Computed values

When SrPdZn (space group Pnma) is calculated with r2SCAN meta-GGA, the rms vibrational amplitude of Zn in the a direction at 298 K is 0.121 Å, the b-axis RMS displacement of Zn at 298 K is 0.107 Å and the u_rms of Zn along c at 298 K is 0.111 Å.

When PbBi2Po2S2 (space group R-3m) is calculated with r2SCAN+rVV10, the u_rms of Pb along c at 298 K is 0.116 Å, the rms thermal displacement of Pb atoms normal to the c axis at 298 K is 0.121 Å, the u_rms of Bi along c at 298 K is 0.132 Å, the rms thermal displacement of Bi atoms normal to the c axis at 298 K is 0.114 Å, the u_rms of Po along c at 298 K is 0.115 Å and the rms thermal displacement of Po atoms normal to the c axis at 298 K is 0.108 Å.